DFT results

Within r²SCAN+rVV10 shifted to the HSE06 gap, AuScSe2 (R-3m, #166) is found to have an ordinary index no at 589 nm (E ⊥ c) of 2.94 and a refractive index along the c axis at 589 nm of 3.28.

ZnInCrS4 (Imma, #74) was studied in r²SCAN+SOC, where its magnetic anisotropy constant K equals 0.036 MJ/m³ and its magneto-crystalline anisotropy energy E_MCA equals 0.031 meV per magnetic atom.

Within DFT-r2SCAN, NbNiRh (Amm2) is found to have an average QTAIM atomic volume of Nb of 12.8 Å³, an average QTAIM atomic volume of Ni of 12.6 Å³ and an average QTAIM atomic volume of Rh of 16.8 Å³.

CaGaTaO5 (C2/c, #15) was studied in DFT-r2SCAN, where its O 2p PDOS per atom integrated over occupied states equals 5.0 and its DOS-weighted average of E − E_VBM over occupied O 2p states equals -2.01 eV.

Within r²SCAN shifted to the HSE06 gap, Li2ScNpO6 (R3, #146) is found to have a n(0) of 2.18, an optical dielectric constant of 4.75, a n at 589 nm of 2.28, an optical birefringence (λ → ∞) of 0.008, a refractive-index anisotropy at 589 nm of 0.004 and an Abbe number (νd) of 15.

Within DFT-r2SCAN, Sc3Mg2Pd4 (P-3m1, #164) is found to have a σ_abs/V for a small spherical nanoparticle in water at λ = 400–700 nm of 26 μm²/μm³ and a σ_abs/V for a small spherical nanoparticle in water at λ = 700–1350 nm of 5.6 μm²/μm³.

Within DFT-r2SCAN, G-phase Mg6Ni16Si7 is found to have a Mg RMS displacement per axis at 298 K of 0.082 angstrom, a Ni RMS displacement per axis at 298 K of 0.069 angstrom and a Si RMS displacement per axis at 298 K of 0.068 angstrom.

Within r²SCAN+rVV10, Rb2LiSbCl6 (Fm-3m, #225) is found to have an elastic constant C11 of 46.2 GPa, an elastic constant C12 of 16.4 GPa and an elastic constant C44 of 13.2 GPa.

Ca2BiCl (P6_3/mmc, #194) was studied in DFT-r2SCAN, where its density ρ equals 4.33 g/cm3 and its cohesive energy equals 3.47 eV per atom.

The Ge(Si)–N(O) complex in alpha-quartz SiO2 was studied in DFT-HSE06, where its M_tot (q = 0) equals 1 μB.

Bi2CoTiO6 (R3, #146) was studied in r²SCAN+U, where its pressure coefficient of the band gap dE_g/dP equals -44.7 meV/GPa, its calculated derivative of the band gap with respect to ln V equals 4.32 eV, its calculated dE_g^dir/d ln V equals 2.01 eV, its d ln M/d ln V equals 0.02 and its bulk modulus under hydrostatic loading equals 96.7 GPa.

W3S2Se2Te2 (P3m1, #156) (ε_biax = -3% in the (0001) plane, all other strains zero) was studied in HSE06+D3(BJ), where its calculated minimum direct band gap equals 1.162 eV, its strain energy equals 33.25 meV per atom and its mean in-plane stress (negative in compression) equals -9.417 GPa.